Simulation summary

compound	space group	case	method	remark	activation energy for dissociative chemisorption of H2(g) (ML potential energies and geometries) [eV]	MLIP transition-state energy for H2 dissociation on MLIP-relaxed structures [eV]	machine-learned force field (MLFF) energy of side-by-side H2 dissociation products at MLFF-optimized geometries [eV]
strontium indium arsenide (SrIn2As2)	P63/mmc, hexagonal	(10-10) surface	PET-MAD, on structures that it relaxed and DFT didn't	on (10−10), next to In	1.23	1.23	0.34